Calculations on Ti4ZrSr5O15 in R-3m with r²SCAN+rVV10 yield a unit cell volume (hexagonal axes) of 921.0 Å³ and a number of atoms in the cell of 75.

Calculations on ZnNb2Hf2 in I4/mmm with PET-OMat-S (machine-learned potential) yield a unit cell volume of 190.5 Å³ and a number of formula units Z of 2.

With r²SCAN+rVV10, we obtain for BaAl2 in Fd-3m a unit cell volume (Z = 8) of 607.7 Å³ and a volume per atom of 25.32 Å³.

With WC, we obtain for Ni2SnSb in P-6m2 a unit cell volume (4 atoms) of 67.30 Å³.

Calculations on AuMn in Pm-3m with CHGNet 0.3.0 (machine-learned potential) (remark: not the ground state) yield a unit cell volume of 33.46 Å³, a number of atoms in the cell of 2 and a volume per atom of 16.73 Å³.

Calculations on hcp Au with GGA-PBE yield a unit cell volume of 35.96 Å³ and a number of atoms in the cell of 2.

Calculations on Zr5HfN6 in P63/mcm with r²SCAN yield a unit cell volume of 288.2 Å³ and a number of formula units Z of 2.

With r²SCAN+rVV10, we obtain for TiBi2O5 in I4mm a unit cell volume of 268.0 Å³ and a number of formula units Z of 2.